{"formula": "Sr6CaZr(BO3)6", "sg": "R-3, No. 148", "case": "aluminum atom occupying a zirconium lattice site (AlZr)", "xc": "r2SCAN with HSE06 band edges", "remark": "further charges may be stable", "unpaired electrons (charge 0)": 1, "unpaired electrons (charge -1)": 0.00}
{"formula": "ordered Ga0.8Al0.2Sb", "sg": "R3m, No. 160", "case": "manganese atom occupying a gallium lattice site (MnGa), Wyckoff position 3a (0, 0, 0.2)", "xc": "r2SCAN+rVV10 with HSE06 band edges", "unpaired electrons (charge 0)": 4, "unpaired electrons (charge -1)": 5}